According to r2SCAN shifted to the HSE06 gap, Cs₂CeCu₃F₁₂ (cesium cerium copper fluoride) in R3̄m has a n(0) of 1.57, a clamped-ion dielectric permittivity ε(∞) of 2.46, a RI at 589 nm of 1.60, a birefringence in the long-wavelength limit of 0.045, a birefringence Δn at 589 nm of 0.035 and a ν<sub>d</sub> of 18. According to r2SCAN shifted to the HSE06 gap, Ce(AsO<sub>4</sub>)F in Pnma has a n(0) of 1.94, a clamped-ion dielectric permittivity ε(∞) of 3.78, a RI at 589 nm of 2.04, a birefringence in the long-wavelength limit of 0.103, a birefringence Δn at 589 nm of 0.131 and a ν<sub>d</sub> of 11. At the r2SCAN+rVV10 shifted to the HSE06 gap level, niobium pentafluoride in Pnma shows a n(0) of 1.55, a clamped-ion dielectric permittivity ε(∞) of 2.39, a RI at 589 nm of 1.56, a birefringence in the long-wavelength limit of 0.067, a birefringence Δn at 589 nm of 0.072 and a ν<sub>d</sub> of 52. According to r2SCAN shifted to the HSE06 gap, NaBa<sub>3</sub>OsO<sub>6</sub> in R-3c has a n(0) of 2.08, a clamped-ion dielectric permittivity ε(∞) of 4.32, a RI at 589 nm of 2.18, a birefringence in the long-wavelength limit of 0.021, a birefringence Δn at 589 nm of 0.051 and a ν<sub>d</sub> of 8.8. At the r2SCAN+rVV10 shifted to the HSE06 gap level, C<sub>7</sub>H<sub>6</sub>Cl<sub>2</sub>N<sub>2</sub>O in P2<sub>1</sub>/c shows a n(0) of 1.77, a clamped-ion dielectric permittivity ε(∞) of 3.14, a RI at 589 nm of 1.81, a birefringence in the long-wavelength limit of 0.208, a birefringence Δn at 589 nm of 0.233 and a ν<sub>d</sub> of 26. According to r2SCAN shifted to the HSE06 gap, BiMgIn<sub>2</sub>O<sub>6</sub> in R3 has a n(0) of 2.42, a clamped-ion dielectric permittivity ε(∞) of 5.88, a RI at 589 nm of 2.19, a birefringence in the long-wavelength limit of 0.232, a birefringence Δn at 589 nm of 0.439 and an energy at which direct absorption first reaches 1 per micrometre of 1.17 eV. At the r2SCAN+rVV10 shifted to the HSE06 gap level, K<sub>3</sub>Os(SO<sub>2</sub>)(CN)<sub>4</sub>·H<sub>2</sub>O in P-1 shows a n(0) of 1.82, a clamped-ion dielectric permittivity ε(∞) of 3.30, a RI at 589 nm of 1.87, a birefringence in the long-wavelength limit of 0.097, a birefringence Δn at 589 nm of 0.122 and a ν<sub>d</sub> of 21. At the r2SCAN shifted to the HSE06 gap with spin–orbit coupling level, Sr<sub>2</sub>Ca<sub>2</sub>BiSbO in I4mm shows a n(0) of 2.83, a clamped-ion dielectric permittivity ε(∞) of 7.98, a RI at 589 nm of 3.29, a birefringence in the long-wavelength limit of 0.124, a birefringence Δn at 589 nm of 0.038 and an energy at which direct absorption first reaches 1 per micrometre of 1.10 eV. According to r2SCAN+rVV10 shifted to the HSE06 gap, Ba<sub>2</sub>Cu<sub>2</sub>ZrSe<sub>5</sub> in C2/m has a n(0) of 2.96, a clamped-ion dielectric permittivity ε(∞) of 8.76, a RI at 589 nm of 3.63, a birefringence in the long-wavelength limit of 0.380, a birefringence Δn at 589 nm of 1.349 and an energy at which direct absorption first reaches 1 per micrometre of 0.92 eV. At the r2SCAN shifted to the HSE06 gap with spin–orbit coupling level, Rb<sub>2</sub>AcNpO<sub>6</sub> in Fm-3m shows a n(0) of 1.97, a clamped-ion dielectric permittivity ε(∞) of 3.88, a RI at 589 nm of 2.03, an energy at which direct absorption first reaches 1 per micrometre of 3.27 eV, a calculated energy difference ΔE (absorption onset minus band gap) of 0.74 eV and an energy at which direct absorption first reaches 10 per micrometre of 4.46 eV. At the r2SCAN+U shifted to the HSE06 gap level, CrTiMoO<sub>6</sub> in P4<sub>2</sub>nm shows a n(0) of 2.70, a clamped-ion dielectric permittivity ε(∞) of 7.27, a RI at 589 nm of 3.23, a birefringence in the long-wavelength limit of 0.069, a birefringence Δn at 589 nm of 0.103 and an energy at which direct absorption first reaches 1 per micrometre of 1.67 eV. At the r2SCAN shifted to the HSE06 gap level, ErYMgS<sub>4</sub> in Imma shows a n(0) of 2.24, a clamped-ion dielectric permittivity ε(∞) of 5.01, a RI at 589 nm of 2.35, a birefringence in the long-wavelength limit of 0.002, a birefringence Δn at 589 nm of 0.003 and a ν<sub>d</sub> of 15. At the r2SCAN shifted to the HSE06 gap level, Ba2SrF8 in C2/m shows a n(0) of 1.66, a clamped-ion dielectric permittivity ε(∞) of 2.76, a RI at 589 nm of 1.73, a birefringence in the long-wavelength limit of 0.411, a birefringence Δn at 589 nm of 0.547 and an energy at which direct absorption first reaches 1 per micrometre of 3.05 eV. According to r2SCAN+rVV10 shifted to the HSE06 gap, CsNaPaBr6 in P-31c has a n(0) of 1.64, a clamped-ion dielectric permittivity ε(∞) of 2.68, a RI at 589 nm of 1.66, a birefringence in the long-wavelength limit of 0.000, a birefringence Δn at 589 nm of 0.000 and a ν<sub>d</sub> of 39. According to r2SCAN+rVV10 shifted to the HSE06 gap, C10H20N2O8 in Pc has a n(0) of 1.59, a clamped-ion dielectric permittivity ε(∞) of 2.52, a RI at 589 nm of 1.60, a birefringence in the long-wavelength limit of 0.072, a birefringence Δn at 589 nm of 0.076 and a ν<sub>d</sub> of 68. At the r2SCAN+rVV10 shifted to the HSE06 gap level, C6H4BCl3N2Se in C2/m shows a n(0) of 1.97, a clamped-ion dielectric permittivity ε(∞) of 3.87, a RI at 589 nm of 2.14, a birefringence in the long-wavelength limit of 0.597, a birefringence Δn at 589 nm of 0.841 and an energy at which direct absorption first reaches 1 per micrometre of 2.38 eV.